Simulation summary

r2SCAN run on Mg2Cd4S3Se3 [P3m1], +2% biaxial strain in the (0001) plane, other dimensions held finished: energy relative to the unstrained cell = 7.835 meV/atom, mean in-plane stress, positive in tension = 2.296 GPa
r2SCAN run on tetragonal AgIn2Sn [P4/mmm] finished: theoretical band gap = 0.00 eV
r2SCAN run on monoclinic Ba2MgO3 [C2/c] finished: energy above hull = 31 meV/atom, cohesive energy = 5.18 eV/atom, density = 5.43 g/cm³
PBEsol run on MgAu3B [Pm-3m] finished: energy of formation = -0.02 eV/atom
r2SCAN run on cubic YMn7O12 [Im-3], (310) slab finished: surface energy = 1.23 J/m2
HSE06 with spin–orbit coupling run on cubic Mg6ZrS8 [Fm-3m], CB electrons finished: Seebeck coefficient at 900 K (doping 1e+18 per cm³) = -766 μV/K, Seebeck coefficient at 900 K (doping 1e+19 per cm³) = -568 μV/K, Seebeck coefficient at 900 K (doping 1e+20 per cm³) = -370 μV/K, Seebeck coefficient at 900 K (doping 1e+21 per cm³) = -174 μV/K
r2SCAN run on Y3Pt2Si3 [Cmcm] finished: elastic constant (C11) = 231 GPa, elastic constant (C12) = 80.7 GPa, elastic constant (C13) = 69.1 GPa, elastic constant (C22) = 204 GPa, elastic constant (C23) = 56.6 GPa, elastic constant (C33) = 184 GPa
r2SCAN run on TiTa5C3 [C2/m], (001) surface, ending in half a plane of C over Ti finished: work function = 4.54 eV
HSE06 run on hexagonal ditungsten nitride (W2N) [P63/mmc], (0001)-plane biaxial strain: +0.8% finished: lowest optical phonon at the zone centre (negative if imaginary) = 41.97 cm⁻¹
r2SCAN run on tetragonal uranium diarsenide (UAs2) [P4/nmm], (100) slab, UAs2 termination above UAs2 finished: work function = 4.14 eV
r²SCAN+rVV10 run on orthorhombic Fr2Pt3S4 [Fmmm] finished: mean electron mass = 1.10 m_e
r2SCAN run on bixbyite indium sesquioxide, Ga_In–Zn_In center (remark: the host may rearrange around Ga_In–Zn_In(+1)) finished: transition level above valence band (+1/0) = 0.06 eV
r²SCAN+U run on orthorhombic Li2ScTiO4 [Imm2] finished: net moment = 0.00 μB/atom
PET-OMAD-S (machine-learned potential) run on tetragonal HfNi2Si2 [I4/mmm] finished: bulk modulus = 176 GPa
HSE06 run on monoclinic Mg2Sn2GeO8 [C2/m], (100) slab, slab thickness = 5.0 Å finished: surface ionization energy = 8.17 eV
HSE06 run on orthorhombic Ba2In5P5 [Pnma], H_i finished: transition level above valence band (+1/-1) = 0.16 eV, transition level below conduction band (+1/-1) = 0.69 eV
r²SCAN+U+rVV10 run on triclinic Na2AgNiBr6 [P1] finished: energy of formation = -0.94 eV/atom
r²SCAN+rVV10 with HSE06 band edges run on ML HfSe2 contacted by Rh (111) (remark: this method failed a lab check: a barrier's change between two contacts, against spectra) finished: electron barrier = 0.34 eV, hole barrier = 0.796 eV
r2SCAN run on tetragonal Hf2MnCoIr2Al2 [P-4m2] finished: states at the Fermi level = 0.29 per eV per atom
r2SCAN run on rhombohedral LaY2Cu2Al7 [R-3m] finished: plasma energy (a) = 4.0 eV, plasma energy (c) = 3.4 eV
r2SCAN run on Pd6Cu5P [Immm] finished: reflectance (450 nm) = 51 %, reflectance (550 nm) = 59 %, reflectance (633 nm) = 63 %, reflectance (650 nm) = 63 %
r2SCAN run on orthorhombic ErHf2Sn [Cmcm] finished: shear modulus = 53 GPa, Young's modulus = 133 GPa
r2SCAN run on trigonal Cs2PtC2 [P-3m1], T/K = 300 finished: lattice thermal conductivity = 5.9 W/(m K), isotopically pure lattice thermal conductivity = 5.9 W/(m K), lattice thermal conductivity in 100 nm grains = 4.9 W/(m K), lattice thermal diffusivity = 5.0 mm²/s, isochoric heat capacity = 1.18 MJ/(m³ K), heat capacity weighted anharmonic linewidth percent of frequency = 2.7
r²SCAN+rVV10 shifted to the HSE06 gap run on rhombohedral CeIClF [R3m] finished: refractive index at long wavelengths = 1.83, electronic permittivity = 3.35, refractive index at 589 nm = 1.86, birefringence at long wavelengths = 0.004, birefringence at 589 nm = 0.005, Abbe number = 43
r2SCAN run on monoclinic Ca2AgSi2 [C2/m] finished: mean interband ε2 from 800 to 2500 nm = 9.6
r²SCAN+rVV10 shifted to the HSE06 gap run on triclinic C4H10Sb [P-1] finished: refractive index at long wavelengths = 2.11, electronic permittivity = 4.47, refractive index at 589 nm = 2.70, birefringence at long wavelengths = 0.827, birefringence at 589 nm = 2.195, onset of direct absorption at 1 per μm = 1.88 eV
r2SCAN run on monoclinic ScZr4N5 [C2/m] finished: net moment = 0.00 μB/atom
r2SCAN run on hexagonal Y3Ge3Si2 [P-62m] finished: bulk modulus = 80 GPa
r²SCAN+rVV10 run on tetragonal barium plumbate, (100)-plane biaxial strain: +1% finished: energy relative to the unstrained cell = 2.052 meV/atom, mean in-plane stress, positive in tension = 2.072 GPa
r²SCAN+U run on cubic BaLa3Mn4O12 [Im-3m] finished: field gradient Vzz (Ba) = 0.00 ×10²¹ V/m², field gradient Vzz (La) = 5.90 ×10²¹ V/m², field gradient's asymmetry (La) = 0.00, quadrupole coupling size (La) = 29.4 MHz, highest NQR line (La) = 6.30 MHz, field gradient Vzz (Mn) = 0.74 ×10²¹ V/m²
r2SCAN run on rock-salt TaC [Fm-3m], at 300 K finished: cubic forces at classical thermal displacements percent of harmonic = 12, four phonon percent of heat carrying phonons scattering = 58, tunnelling percent of conductivity = 0.00
HSE06 run on tetragonal copper nitroprusside (CuFe(NO)(CN)5) finished: theoretical least direct gap = 3.93 eV